DFT results

compound & space group & system & theory & remark & result & experiment \\
\hline
amorphous Ta$_{0.42}$Hf$_{0.3}$Sr$_{0.15}$Zr$_{0.13}$O$_{x}$ & - & - & r²SCAN+rVV10 & a learned potential made the glass & electronic contribution to the dielectric constant 4.13; zero-frequency dielectric constant 18.4 & - \\
RuSi & Pmmn & - & DFT (r2SCAN) & - & heat of formation -0.48 eV/atom & RuSi (phase not stated): formation enthalpy -84.098 kJ/mol, or -0.43581 eV/atom \\
Im-3m Nb(111) on Fm-3m Ir(111) & - & - & r²SCAN+rVV10 & - & W$_{sep}$ 5.06 J/m^2; shortest film–substrate distance 2.56 Å; contact potential difference Φ(Nb) − Φ(Ir) -1.73 eV & - \\
CsCa(CO$_{3}$)F & P$\bar{6}$2m & free holes & HSE06+SOC & The holes are so heavy that they may hop rather than move in bands, which the calculation assumes & max. power factor/τ (T = 300 K) 4.7 ×10¹⁰ W/(m K² s); max. power factor/τ (T = 600 K) 3.8 ×10¹⁰ W/(m K² s); max. power factor/τ (T = 900 K) 2.8 ×10¹⁰ W/(m K² s) & - \\
TiNiSi$_{4}$ & R$\bar{3}$m & uniaxial strain ε = +1.5% along [11$\bar{2}$0] & DFT (LDA) & - & cell volume per atom 14.1 Å³ per atom & - \\
Cu2Sb & P4/nmm & - & PBEsol+SOC & - & transition temperature T$_{c}$ calculated with μ* set to 0.10 0.10 K; transition temperature T$_{c}$ calculated with μ* set to 0.16 0.00 K & - \\
Pt(111)/Sb$_{2}$O$_{3}$(100) stack & - & - & r²SCAN+rVV10 & - & interfacial distance 2.11 Å & - \\
CsP$_{7}$ & Pbcm & - & r²SCAN+rVV10 & - & m*$_{DOS}$ (electrons) 2.9 m₀; effective density of states for electrons at T = 300 K 1.2e+20 cm⁻³; energy of the next conduction band above the lowest one 0.00 eV; hole eff. mass 0.84 m₀; hole DOS effective mass 0.99 m₀; effective DOS N$_{v}$ (T = 300 K) 2.5e+19 cm⁻³ & - \\
CrV5O12 & C2 & - & r²SCAN+U & - & elastic modulus c$_{44}$ 42.5 GPa; elastic modulus c$_{55}$ 40.3 GPa; elastic modulus c$_{66}$ 62.0 GPa; elastic modulus c$_{15}$ -8.2 GPa; elastic modulus c$_{25}$ -22.8 GPa; elastic modulus c$_{35}$ -12.1 GPa & - \\
La$_{2}$Ir$_{2}$Ge$_{2}$C & C2/m & - & DFT (r2SCAN) & - & number of electrons in occupied 5d states per La atom 2.1; mean energy of the filled lanthanum 5d states measured from the Fermi level -2.87 eV; number of electrons in occupied 4f states per La atom 0.2; mean energy of the filled lanthanum 4f states measured from the Fermi level -2.00 eV; number of electrons in occupied 5d states per Ir atom 7.7; mean energy of the filled iridium 5d states measured from the Fermi level -3.78 eV & - \\
Rb2TcCl6 & I4/mmm & - & r²SCAN+rVV10 & - & largest spin magnetic moment in an atom-centered sphere 2.06 Bohr magnetons & - \\
CaAgBi & P63/mmc & electrons & r²SCAN+SOC & The undoped crystal's own electrons and holes change the coefficient by 10 μV/K or more up to 10²⁰ per cm³ at 300 K, up to 10²¹ at 600 K and up to 10²¹ at 900 K, and the second set's often at heavier doping and lower temperature too. Those values hang on the overlap, and on giving electrons and holes the same relaxation time. r2SCAN can close a real gap. HSE06 gives these bands no gap & Seebeck coefficient S at T = 300 K and doping concentration 1e+18 cm⁻³ -39 μV/K; Seebeck coefficient S at T = 300 K and doping concentration 1e+19 cm⁻³ -39 μV/K; Seebeck coefficient S at T = 300 K and doping concentration 1e+20 cm⁻³ -39 μV/K; Seebeck coefficient S at T = 300 K and doping concentration 1e+21 cm⁻³ -32 μV/K & - \\
Be$_{3}$Zn$_{2}$CdSe$_{3}$Te$_{3}$ & Cm & - & DFT (r2SCAN) & - & cell volume per atom 23.9 Å³ per atom & - \\
xenotime TbPO$_{4}$ & - & - & PBE0 & - & isotropic shear modulus 63.6 GPa; isotropic modulus of elasticity E 167 GPa; aggregate Poisson's ratio 0.311; elastic stiffness constant C$_{11}$ 271 GPa; elastic stiffness constant C$_{12}$ 28.8 GPa; elastic stiffness constant C$_{13}$ 99.1 GPa & - \\
Ca$_{2}$Pd$_{4}$Ga$_{3}$Ge & P$\bar{4}$m2 & - & DFT (r2SCAN) & - & shear modulus G 12.1 GPa; E-modulus 34.5 GPa; transverse contraction ratio 0.43; density 6.97 g/cm³; incompressibility K 59.8 GPa; elastic anisotropy index Aᵁ 14 & - \\
Ca$_{3}$Ta$_{3}$VN$_{8}$ & R$\bar{3}$m & - & DFT (r2SCAN) & - & imaginary part of the dielectric constant due to interband transitions at 3 eV 7.2; imaginary part of the dielectric constant due to interband transitions at 5 eV 4.9 & - \\